Ga4AsSb3 (space group P3m1) by r2SCAN => unit cell volume 218.5 Å³, number of formula units Z 1
Pt6AlGe (space group P4/mmm) by r2SCAN => volume of the unit cell (Z = 1) 119.6 Å³
XA-type Fe2CoSi by revTPSS => unit-cell volume 169.4 Å³, number of formula units Z 4
Li2NbO3 (space group Immm) by r2SCAN => cell volume 109.9 Å³, number of atoms in the cell 12
zirconium disulfide (space group P63mc) by LDA => cell volume V (Z = 2) 127.7 Å³
YRhSi (space group P4/nmm) by r2SCAN => unit-cell volume 112.6 Å³, number of formula units Z 2
BaSr2Ti3O9 (space group Cmmm) by MACE-MPA-0 (machine-learned potential) => cell volume V (Z = 2) 376.3 Å³
Lu2MoN2O2 (space group P-6m2) by MACE-MPA-0 (machine-learned potential) => unit cell volume 99.15 Å³, number of formula units Z 1, volume per atom 14.16 Å³
Ni2RhP (space group Cmcm) by r2SCAN => cell volume V 184.2 Å³, number of formula units Z 4
FrGaHP3O10 (space group C2) by r2SCAN => unit cell volume 463.7 Å³, number of atoms in the cell 32
Y7Cu16IrO32 (space group C2) by r²SCAN+U => unit cell volume (112 atoms) 1208 Å³, volume per atom 10.79 Å³
Sr2WO5 (space group P1) by HSE06 => cell volume (32 atoms) 530.2 Å³
Sn2GeSi (space group C2) by GFN1-xTB (tight binding) => volume of the unit cell 439.2 Å³, number of formula units Z 4, volume per atom 27.45 Å³
CsMoCl4 (space group C2/m) by r²SCAN+U+rVV10 => cell volume (24 atoms) 661.2 Å³, volume per atom 27.55 Å³
BaAg3Si (space group R3m) by PET-MAD-S 1.6 (machine-learned potential) => unit-cell volume (hexagonal axes, 15 atoms) 358.8 Å³, volume per atom 23.92 Å³
Ca2ZnNSb (space group P21/m) by PBEsol => unit cell volume (Z = 2) 211.5 Å³
Al3CrO4(OH)4 (space group Pm) by r²SCAN+rVV10 => volume of the conventional unit cell 115.0 Å³, number of atoms in the cell 16
Mg3HgTe4 (space group R3m) by rev-vdW-DF2 => unit cell volume (hexagonal axes, 24 atoms) 824.1 Å³, volume per atom 34.34 Å³
K8Ba8Nb8TeS31 (space group Pm) by HSEsol => unit-cell volume 1598 Å³, number of formula units Z 1
RbPt4Si3 (space group P4/mmm) by r2SCAN => cell volume V (Z = 1) 160.9 Å³
EuIrAgH6 (space group F-43m) by r2SCAN => cell volume (Z = 4) 376.2 Å³
Tl4Ca3O9 (space group C2/m) by HSE06 => unit cell volume (Z = 2) 443.2 Å³
ScAl3O6 (space group Cm) by r2SCAN => cell volume V (Z = 2) 205.9 Å³, volume per atom 10.29 Å³
KYSn4S10 (space group C2/m) by r²SCAN+rVV10 => cell volume V 1652 Å³, number of atoms in the cell 64